Calculated properties

compound  symmetry  case  method  remark  result
orthorhombic MgAlSi  #62  -  r2SCAN meta-GGA  -  shear modulus 36.1 GPa; elastic modulus (E) 93.1 GPa; Poisson's ratio ν 0.29; density ρ 2.51 g cm⁻³; B 73.9 GPa; A^U 0.27
ZrRhCuSi2  I-4m2  -  DFT (PBEsol)  -  average volume per atom 15 Å3/atom
monoclinic YbFe(OH)2Cl2  #8  -  r2SCAN+U+rVV10  -  O–H nearest-neighbor distance 0.97 angstrom; Fe–O nearest-neighbor distance 2.17 angstrom; Yb–O nearest-neighbor distance 2.26 angstrom; H–Cl nearest-neighbor distance 2.55 angstrom
monoclinic KAgHfTe2Se  #11  N_Se defect, growth conditions most conducive to defect formation  r2SCAN+rVV10 with HSE06 band edges  -  E_form at the VBM (q = 0) 0.87 eV; E_form at the VBM (q = -1) 0.89 eV
monoclinic Y2CuP2O  #12  -  r2SCAN meta-GGA  -  principal EFG component V_zz at the Cu site 3.56 ×10²¹ V/m²; quadrupole asymmetry parameter for copper 0.61; absolute value of the nuclear quadrupole coupling constant of copper 19.0 MHz; maximum copper nuclear quadrupole resonance (NQR) frequency 10.0 MHz; principal EFG component V_zz at the O site 0.69 ×10²¹ V/m²; quadrupole asymmetry parameter for oxygen 0.60
orthorhombic LaSiF  #63  -  r2SCAN meta-GGA  metallic, and in good metals electrons carry most of the heat  Pugh's ratio B/G 1.69; longitudinal sound velocity 5.56 km/s; speed of sound (transverse waves) 3.20 km/s; average speed of sound 3.55 km/s; characteristic Debye temperature Θ 394 K; minimum lattice contribution to the thermal conductivity 0.92 W m-1 K-1
orthorhombic CsLiTiF6  #60  -  r2SCAN with spin–orbit coupling  -  spin splitting of the valence band 0.00 meV; α (VB spin splitting) 0.00 eV Å; conduction-band spin splitting 0.00 meV; spin-splitting coefficient α for conduction electrons 0.00 eV Å
BaLaPt2  P4/mmm  -  r2SCAN meta-GGA  -  principal EFG component V_zz at the Ba site -4.83 ×10²¹ V/m²; quadrupole asymmetry parameter for barium 0.00; absolute value of the nuclear quadrupole coupling constant of barium 27.6 MHz; maximum barium nuclear quadrupole resonance (NQR) frequency 13.8 MHz; principal EFG component V_zz at the La site 6.14 ×10²¹ V/m²; quadrupole asymmetry parameter for lanthanum 0.00
tetragonal KNa2O(OH)  #107  Na_K defect, growth conditions most conducive to defect formation  r2SCAN with HSE06 band edges  -  defect formation enthalpy with the Fermi energy at midgap 0.37 eV
CsBi2Br7  P-1  -  r2SCAN+rVV10  without LO-TO splitting  maximum zone-center phonon frequency (no LO-TO splitting) 194 1/cm
triclinic ZnIn2Se2S2  #1  -  r2SCAN and r2SCAN+rVV10  -  highest LO frequency of the IR-active modes 340 1/cm
orthorhombic Y2AuIn  #38  -  r2SCAN meta-GGA  -  per-atom electron population of the occupied In(5p) states 2.7; centre of gravity of the occupied In 5p states with respect to the Fermi energy -1.85 eV
triclinic C8H7CoNO5  #2  -  r2SCAN+rVV10 shifted to the HSE06 gap  -  lowest photon energy with direct absorption coefficient α_dir ≥ 1 μm⁻¹ 3.60 eV; calculated absorption threshold measured from the band-gap energy 0.03 eV; lowest photon energy with direct absorption coefficient α_dir ≥ 10 μm⁻¹ 4.21 eV; absorption coefficient at 589 nm from direct transitions 0.00 per μm; ideal solar cell efficiency for a 0.5 μm thick absorber with direct absorption only 0.4 %
hexagonal CaAuAs  #189  -  mBEEF  -  formation energy -0.9 eV/atom
trigonal LiBi2AsTe2  #164  -  r2SCAN+rVV10  -  average volume per atom 28 Å3/atom
monoclinic Sc6N5  #12  neutral V_N defect (site 1 of 3), simulation box of 33 atoms  vdW-DF3-opt2  -  electronic DOS in a window of about ±0.4 eV centered on the Fermi energy 0.292 states/eV per atom